Calculated properties

BaPd<sub>6</sub>As<sub>4</sub> (space group P-6m2) was studied in r²SCAN, where its width of hyperbolic range equals 0.00 eV and its mean interband ε2 from 800 to 2500 nm equals 39.

Within r²SCAN, Mg<sub>8</sub>AuSn<sub>2</sub> (space group Immm) is found to have a width of hyperbolic range of 0.00 eV and a mean interband ε2 from 800 to 2500 nm of 37.

Within r²SCAN, SrLa<sub>4</sub>Pt<sub>4</sub> (space group I4/m) is found to have a width of hyperbolic range of 0.00 eV and a mean interband ε2 from 800 to 2500 nm of 30.

Ba3Mg9Ag2 (space group Immm) was studied in r²SCAN, where its width of hyperbolic range equals 0.00 eV and its mean interband ε2 from 800 to 2500 nm equals 45.

Within r2SCAN+rVV10, Y<sub>6</sub>Sb<sub>2</sub>AsTe<sub>3</sub> (space group C2/m) is found to have a width of hyperbolic range of 0.00 eV and a mean interband ε2 from 800 to 2500 nm of 9.1.

Within r²SCAN, CaPt<sub>4</sub>Sb<sub>2</sub> (space group P4<sub>2</sub>/mnm) is found to have a width of hyperbolic range of 0.00 eV and a mean interband ε2 from 800 to 2500 nm of 45.

Within r²SCAN, Ni6Cu5Sb (space group P2/m) is found to have a width of hyperbolic range of 0.00 eV and a mean interband ε2 from 800 to 2500 nm of 39.

Within r²SCAN, NiPdGa (space group Cm) is found to have a width of hyperbolic range of 0.00 eV and a mean interband ε2 from 800 to 2500 nm of 34.

Y<sub>2</sub>RuPdGa<sub>4</sub> (space group Amm2) was studied in r²SCAN, where its width of hyperbolic range equals 0.00 eV and its mean interband ε2 from 800 to 2500 nm equals 33.

Within r2SCAN+rVV10, CaIn<sub>3</sub>Bi<sub>4</sub> (space group C2/m) is found to have a width of hyperbolic range of 0.00 eV and a mean interband ε2 from 800 to 2500 nm of 61.

CaLaTe<sub>2</sub> (space group R-3m) was studied in r2SCAN+rVV10, where its width of hyperbolic range equals 0.00 eV and its mean interband ε2 from 800 to 2500 nm equals 3.0.

Within r²SCAN, Y2Au4ZnIn (space group P4/mmm) is found to have a width of hyperbolic range of 0.00 eV and a mean interband ε2 from 800 to 2500 nm of 39.